DFT results

HSE06 gives a (10$\bar{1}$0) slab of Cs$_3$W$_2$Cl$_9$ (space group P6$_3$/mmc, hexagonal) (outermost layer a half layer of CsCl, subsurface 2 Cl, CsW, Cl, 2 Cl, Cl, CsW, 2 Cl, CsCl and 2 Cl, from the bulk band edges) a surface ionization energy of 5.09 eV.